DFT results

With r2SCAN+rVV10, we obtain for Ag$_{2}$GaBO$_{4}$ (Pc, no. 7) a magnetic moment of 0.00 μB/formula unit.
With r²SCAN, we obtain for MnN4 (I41/amd) a magnetic moment of 3.0 μB/formula unit.
Calculations on iron palladium (R$\bar{3}$m, no. 166) with r²SCAN yield a magnetic moment of 3.36 μB/formula unit.
Calculations on Rb2CuFeCl6 (C2/m) with r2SCAN+U+rVV10 (remark: the magnetic order is undecided) yield a magnetic moment of 0.00 μB/formula unit.
With r2SCAN+rVV10, we obtain for silver tungsten sulfide (I$\bar{4}$2m, no. 121) a magnetic moment of 0.00 μB/formula unit.
With r²SCAN, we obtain for BaNbO$_{2}$N (P4mm, no. 99) a magnetic moment of 0.00 μB/formula unit.
Calculations on CoNi$_{5}$ (C2/m, no. 12) with OFR2 yield a magnetic moment of 4.95 μB/formula unit.
With r²SCAN, we obtain for K$_{2}$Co$_{2}$W$_{2}$O$_{9}$ (I4/mmm, no. 139) a magnetic moment of 0.00 μB/formula unit.
Calculations on Cr$_{2}$Co$_{3}$Ir$_{3}$ (Fmmm, no. 69) with BLYP (remark: doubtful) yield a magnetic moment of 0.05 μB/formula unit.
With r²SCAN, we obtain for LuFeNi$_{4}$ (F$\bar{4}$3m, no. 216) a magnetic moment of 4.56 μB/formula unit.
With r²SCAN, we obtain for SrCoZn$_{11}$ (C2/m, no. 12) a magnetic moment of 0.00 μB/formula unit.
Calculations on CrIr$_{3}$ (Pm$\bar{3}$m, no. 221) with PBEsol yield a magnetic moment of 1.20 μB/formula unit.
With r²SCAN, we obtain for zinc fluorosilicate (R$\bar{3}$, no. 148) a magnetic moment of 0.00 μB/formula unit.
With PBEsol, we obtain for ZrHf$_{3}$TaCo (Imm2, no. 44) a magnetic moment of 0.01 μB/formula unit.
Calculations on Ni$_{7}$Cu (Fm$\bar{3}$m, no. 225) with r²SCAN yield a magnetic moment of 4.68 μB/formula unit.
With r²SCAN, we obtain for Mn2AlTe4 (I-4) a magnetic moment of 9.00 μB/formula unit.